DFT results

Co2LaGeSi (I4mm) / MACE-MPA-0 (machine-learned potential) / cell volume (10 atoms) 166.4 Å³